According to rSCAN, Fe2RuScO6 (space group R3, no. 146) (remark: another spin order may be lower) has a total magnetic moment of 1.02 μB per formula unit.

According to HSEsol, CrSnAgSe3 (space group Cmcm, no. 63) (remark: other calculations of this phase find no net moment) has a total magnetic moment of 3.0 μB per formula unit.